Simulation summary

Calculations on F2 Mo3 O6 (P2/m) (wavelength: 555, thickness: 200) with r²SCAN yield a lowest of the three principal plasma energies of 0.42 eV, a middle principal plasma frequency normalised by the highest of 0.67, an energy width ΔE of the transparent range above the lowest plasmon resonance of 0.55 eV, a power reflection coefficient at 555 nm of 8 %, a Q_LSP (−ε′/ε″) at 555 nm of 0.00 and a lightness in CIE L*a*b* colour space of 44.